K2BaUF8 in I-4m2; r2SCAN+U; nearest neighbours (U–F) 2.31 Å; nearest neighbours (Ba–F) 2.66 Å; nearest neighbours (K–F) 2.69 Å
alpha-N in Pa-3, at a pressure of 4 GPa; HSE06+D3; lattice constant a 4.952 Å; density 1.532 g/cm³; mean distance to the nearest neighbour 1.100 Å; shortest distance from N to its first shell of neighbours 1.100 Å; longest distance from N to its first shell of neighbours 1.100 Å; change in volume -28.80 % [expt.: N2 (face-centred cubic, Pa-3) at ambient pressure: density 1.026 g/cm³ (single crystal); N2 (α, cubic, Pa-3) at ambient pressure: a = 5.67 Å]
MnCoRhAl in F-43m; DFT-r2SCAN; interband ε2 (3 eV) 15; interband ε2 (5 eV) 7.0
TiGeSi in C2/c, Si 2p3/2 photoelectron line; DFT-HSE06; binding energy from the Fermi level 99.05 eV
CoVS3 in P21/m, neutral S vacancy (4-fold site), 30-atom cell; r2SCAN+rVV10 (remark: doubtful); mean outward shift of the defect site's first shell of neighbours 0.063 Å; largest shift of a host atom 0.259 Å
Mg3Co2In7 in C2/c; DFT-r2SCAN; site moments (Co) 0.80 μB
Y3Ir3Zn in Cmcm; linear response in PBEsol; electron-phonon coupling λ 0.44
Ga2Sc4N3P3 in P3m1; DFT-HSE06; formation energy -0.98 eV/atom
CuNb2O6 in P-1; DFT-r2SCAN; rms displacement at 298 K (Cu, a) 0.117 Å; rms displacement at 298 K (Cu, b) 0.071 Å; rms displacement at 298 K (Cu, c) 0.068 Å; rms displacement at 298 K (Nb, a) 0.059 Å; rms displacement at 298 K (Nb, b) 0.063 Å; rms displacement at 298 K (Nb, c) 0.067 Å
La3Mg3Zn8 in Immm; DFT-r2SCAN; states at the Fermi level 0.62 per eV per atom
beta-Ga2O3, V_O-H_i complex; DFT-HSE06; net spin moment (charge +3) 0 μB
HfNbMn2 in I4/mmm; DFT-r2SCAN; field gradient Vzz (Hf) 4.45 ×10²¹ V/m²; field gradient's asymmetry (Hf) 0.00; quadrupole coupling size (Hf) 363 MHz; highest NQR line (Hf) 77.7 MHz; field gradient Vzz (Nb) -2.55 ×10²¹ V/m²; field gradient's asymmetry (Nb) 0.00
MgTi2Pd9 in P4/mmm, Mg_Pd (q = 0) (site 4 of 4), 48-atom simulation cell, with respect to the elemental phases; DFT-HSE06 (remark: doubtful: it includes the strain energy of another functional's geometry); formation energy -0.70 eV
SrMgAu2Si in I-4m2; DFT-r2SCAN; unscreened plasma energy of free electrons 4.70 eV; least unscreened plasma energy over polarisations 4.39 eV; lowest plasmon 10.21 eV; plasmonic quality −ε1/ε2 at 633 nm 0.22; sunlight absorbed by an opaque piece 40 %; daylight through a 10 nm film 24 %
Li2ThN2 in P-3m1; PET-OMat-S (machine-learned potential); bulk modulus 111 GPa
NaLi2SrCaPN4 in P21; r2SCAN+U, at the ground state's structure; estimated depth of Ce³⁺'s 5d level below the conduction band 0.77 eV